At the RS-DDH level, C6H2B2Cl2S4 (P-1) shows a calculated band gap of 5.2 eV.
At the HSE06+SOC level, electrons in CdC2O4·3H2O (P-1) (remark: The electrons are so heavy that they may hop rather than move in bands, which the calculation assumes) shows a Seebeck coefficient at 600 K and a carrier concentration of 1e+18 cm⁻³ of -783 uV/K, a Seebeck coefficient at 600 K and a carrier concentration of 1e+19 cm⁻³ of -584 uV/K, a Seebeck coefficient at 600 K and a carrier concentration of 1e+20 cm⁻³ of -385 uV/K and a Seebeck coefficient at 600 K and a carrier concentration of 1e+21 cm⁻³ of -183 uV/K.
According to DFT (PBEsol), Sc4Pt2CuCd (C2/m) has an average DOS within approximately ±0.4 eV of the Fermi level of 0.674 states/eV per atom.
At the r2SCAN meta-GGA level, CrNi14Pt (P4/mmm) shows a formation energy of 0.0 eV per atom.
At the r2SCAN meta-GGA level, C3Nb2Sc4Sn3 (C2/c) shows a ρ × λ (worst axis) of 44.1 ×10⁻¹⁶ Ω m².
According to r2SCAN+rVV10, Fm-3m CaF2(111) on F-43m AlAs(111)B, fit 3 has an ideal work of separation (W_sep) of 0.822 J/m2, a shortest distance across the interface of 1.81 angstrom and a dipole-induced potential shift at the interface of -2.16 eV.
According to r2SCAN meta-GGA, Ag3Ga5In2 (C2/c) has an atomic volume of 20 Å3/atom.
According to r2SCAN meta-GGA, AlSn3Zr2 (Amm2) has a R(450 nm) of 53 %, a R(550 nm) of 52 %, a R(633 nm) of 52 % and a R(650 nm) of 52 %.
At the DFT (PBEsol) level, Sc2SiTe (R-3m) (+1% biaxial strain in the (10-10) plane) shows an average DOS within approximately ±0.2 eV of the Fermi level of 0.226 states/eV per atom, an average Fermi velocity of 5.531 10⁵ m/s, an energy difference ΔE with respect to the unstrained lattice of 1.737 meV per atom and a half-trace of the in-plane stress tensor (compression negative) of 1.205 GPa.
At the r2SCAN with HSE06 band edges level, H vacancy in α-KHF2 (I4/mcm) shows a PL FWHM (300 K, electron capture, initial charge 0) of 1.07 eV.
At the r2SCAN meta-GGA level, ordered Hf0.5Ti0.5Te3 (Pm) (remark: doubtful: it includes the strain energy of another functional's geometry) shows a formation energy of -0.6 eV per atom.
According to r2SCAN meta-GGA, MgMo6O12 (R-3) has a formation energy of -2.0 eV per atom.
At the r2SCAN meta-GGA level, BrEu3O4 (Cmcm) shows an E above hull of 8 meV per atom, a crystal binding energy relative to isolated atoms of 5.37 eV per atom and a calculated density of 6.79 g cm⁻³. Experiment gives BrEu3O4 (phase not stated) a density of 6.799 g/cm³.
At the rev-vdW-DF2 level, IrAs3 (Im-3) shows a single-crystal elastic constant C33 of 259 GPa, a single-crystal elastic constant C44 of 80.6 GPa and a single-crystal elastic constant C66 of 80.6 GPa.
According to r2SCAN+rVV10, BaGeS3 (C2/m) has an electron effective mass m_e* at 7° to [10−1] of 0.70 m_0, an effective electron mass at 31° to the ab-plane normal of 1.3 m_0 and an electron m* (∥ b) of 1.5 m_0.
At the PET-OMat-S+D3(BJ) (machine-learned potential) level, BiSb3S2Se4 (Pm) shows a bulk elastic modulus of 35 GPa.